[GGA-PBE] Ta6V3Fe3B2 (Imm2, No. 44) (remark: another spin order may be lower): net magnetic moment per formula unit = 0.88 μB
[r2SCAN+rVV10] BaLa2ZnTeSe4 (I4/mcm, No. 140): net magnetic moment per formula unit = 0.00 μB
[r²SCAN] FeCo5Ga2 (P4/mmm, No. 123): net magnetic moment per formula unit = 10.81 μB
[r2SCAN+rVV10] AgReO4 (I41/a): net magnetic moment per formula unit = 0.00 μB